First-principles data

According to r2SCAN+rVV10 with HSE06 band edges, sulfur-site fluorine in BiIn$_{3}$S$_{4}$ [Cc] (at (0.37, 0.22, 0.07), Wyckoff 4a) has a (+1/0) CTL above the VBM of 1.19 eV and a (+1/0) CTL below the CBM of 0.01 eV.
At the r2SCAN+U level, NiV(BO$_{3}$)$_{2}$ [P-1] shows a specific isochoric heat capacity c$_{v}$ at T = 298 K of 0.672 J/(g K).
At the r2SCAN+rVV10 level, Cs2MnSnS4 [Fddd] shows an electron effective mass along a of 0.43 mₑ, an electron effective mass along the c axis of 0.52 mₑ and a m$_{e}$*[010] of 0.54 mₑ.
At the r2SCAN+rVV10 level, HgSn2As2 [R-3m] shows a 5d orbital population per Hg atom (occupied states) of 9.9, a band center ε_5d − E$_{F}$ of occupied Hg states of -7.14 eV, a 5s orbital population per Sn atom (occupied states) of 1.5, a band center ε_5s − E$_{F}$ of occupied Sn states of -7.02 eV, a 5p orbital population per Sn atom (occupied states) of 2.5 and a band center ε_5p − E$_{F}$ of occupied Sn states of -3.43 eV.